{"formula": "CuPdAsSe2", "sg": "Cmc21", "xc": "r²SCAN", "G-modulus [GPa]": 30.0, "elastic modulus [GPa]": 81.3, "Poisson coefficient": 0.35, "theoretical density [g/cm3]": 6.81, "inverse volume compressibility [GPa]": 92.2, "A_U": 0.73}
{"formula": "Ni2Ti2Sc", "sg": "P4/mbm, No. 127", "xc": "r²SCAN", "G-modulus [GPa]": 34.6, "elastic modulus [GPa]": 95.4, "Poisson coefficient": 0.38, "theoretical density [g/cm3]": 5.63, "inverse volume compressibility [GPa]": 129, "A_U": 0.82}
{"formula": "TiZn2ON2", "sg": "Cmc21, No. 36", "xc": "r²SCAN", "G-modulus [GPa]": 50.9, "elastic modulus [GPa]": 135, "Poisson coefficient": 0.33, "theoretical density [g/cm3]": 5.09, "inverse volume compressibility [GPa]": 129, "A_U": 0.15}
{"formula": "Pd2Mg4Y", "sg": "P42/mnm, No. 136", "xc": "r²SCAN", "G-modulus [GPa]": 23, "elastic modulus [GPa]": 63}
{"formula": "Pa2CeCaO8", "sg": "I-4m2, No. 119", "xc": "r²SCAN", "G-modulus [GPa]": 77.1, "elastic modulus [GPa]": 205, "Poisson coefficient": 0.33, "theoretical density [g/cm3]": 8.16, "inverse volume compressibility [GPa]": 196, "A_U": 1.2}
{"formula": "Bi2Y4KTe3", "sg": "R-3m, No. 166", "xc": "r²SCAN+rVV10", "G-modulus [GPa]": 28, "elastic modulus [GPa]": 70}
{"formula": "NiZr5", "sg": "P4/mmm, No. 123", "xc": "r²SCAN", "G-modulus [GPa]": 39.4, "elastic modulus [GPa]": 105, "Poisson coefficient": 0.33, "theoretical density [g/cm3]": 6.83, "inverse volume compressibility [GPa]": 103, "A_U": 0.74}
{"formula": "filled skutterudite Ru4CeAs12", "xc": "r²SCAN", "G-modulus [GPa]": 89.1, "elastic modulus [GPa]": 220, "Poisson coefficient": 0.23, "theoretical density [g/cm3]": 7.73, "inverse volume compressibility [GPa]": 137, "A_U": 0.04}
{"formula": "Ta5HfC6", "sg": "C2/m, No. 12", "xc": "r²SCAN", "G-modulus [GPa]": 227, "elastic modulus [GPa]": 551, "Poisson coefficient": 0.22, "theoretical density [g/cm3]": 14.2, "inverse volume compressibility [GPa]": 324, "A_U": 0.20}
{"formula": "RhNiTi4", "sg": "P4/mmm, No. 123", "xc": "r²SCAN", "G-modulus [GPa]": 74.8, "elastic modulus [GPa]": 195, "Poisson coefficient": 0.30, "theoretical density [g/cm3]": 6.58, "inverse volume compressibility [GPa]": 161, "A_U": 0.17}
{"formula": "Y6PTe3Se2", "sg": "C2/m", "xc": "r²SCAN+rVV10", "G-modulus [GPa]": 41.5, "elastic modulus [GPa]": 105, "Poisson coefficient": 0.26, "theoretical density [g/cm3]": 5.85, "inverse volume compressibility [GPa]": 74.4, "A_U": 1.4}
{"formula": "NdKO2", "sg": "R-3m, No. 166", "xc": "r²SCAN", "G-modulus [GPa]": 46, "elastic modulus [GPa]": 115}
{"formula": "BaB2Se4", "sg": "Cc", "xc": "r²SCAN+rVV10", "G-modulus [GPa]": 17.2, "elastic modulus [GPa]": 43.6, "Poisson coefficient": 0.27, "theoretical density [g/cm3]": 4.67, "inverse volume compressibility [GPa]": 28.3, "A_U": 1.5}
{"formula": "BiNi2Sc2Sb", "sg": "Pm, No. 6", "xc": "r²SCAN", "G-modulus [GPa]": 67.3, "elastic modulus [GPa]": 167, "Poisson coefficient": 0.24, "theoretical density [g/cm3]": 7.71, "inverse volume compressibility [GPa]": 106, "A_U": 0.02}
{"formula": "NiMo", "sg": "P21/m, No. 11", "xc": "r²SCAN", "G-modulus [GPa]": 90.5, "elastic modulus [GPa]": 243, "Poisson coefficient": 0.34, "theoretical density [g/cm3]": 9.97, "inverse volume compressibility [GPa]": 258, "A_U": 1.8}
{"formula": "Sn2Ag4Y3Si2", "sg": "Immm, No. 71", "xc": "r²SCAN", "G-modulus [GPa]": 42.7, "elastic modulus [GPa]": 111, "Poisson coefficient": 0.30, "theoretical density [g/cm3]": 7.04, "inverse volume compressibility [GPa]": 90.9}